First-principles data

PtTiSiGe (space group #26) by DFT-PBE → volume of the conventional unit cell (Z = 2) 130.4 Å³, volume per atom 16.30 Å³
ZnPb3Te4 (space group P-43m) by DFT (r2SCAN) → volume of the conventional unit cell (8 atoms) 340.2 Å³
Nb14Sr5O28 (space group #174) by DFT (r2SCAN) → volume of the conventional unit cell 669.3 Å³, number of formula units Z 1
Ti4NiAg (space group P4/mmm) by hybrid DFT (HSE06) → volume of the conventional unit cell 94.68 Å³, number of formula units Z 1
BiScSr2O6 (space group #148) by optPBE-vdW → volume of the conventional unit cell (hexagonal axes, 30 atoms) 430.6 Å³
Cu6Co (space group #148) by HISS → volume of the conventional unit cell (hexagonal axes, 21 atoms) 254.4 Å³, volume per atom 12.11 Å³
RhFeO3 (space group #148) by r2SCAN+U → volume of the conventional unit cell (hexagonal axes, 30 atoms) 313.8 Å³
LaCO (space group #12) by r2SCAN+rVV10 → volume of the conventional unit cell 205.1 Å³, number of formula units Z 4, volume per atom 17.09 Å³
Sb2SeSTe (space group #10) by PET-MAD-S 1.6+D3(BJ) (machine-learned potential) → volume of the conventional unit cell (10 atoms) 278.6 Å³
Pt4Ni7Te (space group #139) by DFT (r2SCAN) → volume of the conventional unit cell 684.5 Å³, number of formula units Z 4
ZrSe2I2 (space group #2) by HSE06+D3 → volume of the conventional unit cell 331.7 Å³, number of formula units Z 2
Al4Se3S (space group #156) by PBE+D3(BJ) → volume of the conventional unit cell 190.4 Å³, number of formula units Z 1
SnTaNbO6 (space group Cm) by DFT (r2SCAN) → volume of the conventional unit cell (18 atoms) 267.5 Å³, volume per atom 14.86 Å³
MnPd2Ga (space group Fm-3m) by DFT (r2SCAN) → volume of the conventional unit cell 233.8 Å³, number of atoms in the cell 16, volume per atom 14.61 Å³
natroxalate (sodium oxalate) by DFT (r2SCAN) → volume of the conventional unit cell 186.2 Å³, number of atoms in the cell 16, volume per atom 11.64 Å³
Pd2Sr3P3 (space group #63) by DFT (r2SCAN) → volume of the conventional unit cell (32 atoms) 727.7 Å³
tin disulfide (space group #122) by PBE+D3(BJ) → volume of the conventional unit cell (12 atoms) 317.5 Å³, volume per atom 26.46 Å³
InHgK3TeS3 (space group #14) by DFT (r2SCAN) → volume of the conventional unit cell 1127 Å³, number of atoms in the cell 36, volume per atom 31.31 Å³
LuSbS4 (space group #15) by DFT-PBEsol (remark: doubtful: it relaxed to a cell whose proportions differ from the given one's by over 8%) → volume of the conventional unit cell (24 atoms) 519.5 Å³
wurtzite zinc oxide (space group #186) by r2SCAN+rVV10 → volume of the conventional unit cell 46.80 Å³, number of atoms in the cell 4
Tl2MgC2 (space group #164) by rSCAN → volume of the conventional unit cell 84.46 Å³, number of formula units Z 1
Al3Au4AgY2 (space group #115) by DFT (r2SCAN) → volume of the conventional unit cell (10 atoms) 199.5 Å³
ZnSiO3 (space group Ibam) by rigid-ion Morse (force field) → volume of the conventional unit cell (Z = 4) 281.1 Å³
NO3Cl (space group P21) by r2SCAN+D4 → volume of the conventional unit cell (10 atoms) 180.7 Å³, volume per atom 18.07 Å³